Compound	Method	Result
W(110) on Nb2O5(111) (B-type pentoxide structure)	r2SCAN+rVV10	spacing 1.40 Å
LiNbO3 (11−20) with a Pt (111) overlayer	r2SCAN+rVV10	spacing 1.97 Å
Al-terminated LiAlO2 (101) with a Rh (111) overlayer	r2SCAN+rVV10	spacing 1.70 Å
rock salt-structured TaN (110) with a Cu (111) overlayer	r2SCAN+rVV10	spacing 2.20 Å
LaOBr (001) with a Na (110) overlayer	r2SCAN+rVV10	spacing 2.87 Å
ThO2 (110) with a Ti (0001) overlayer	r2SCAN+rVV10	spacing 1.51 Å
monolayer WSe2 on CuZn(110)	r2SCAN+rVV10	spacing 2.68 Å; work function of the contact 4.80 eV; change of vacuum level on adding the sheet -0.650 eV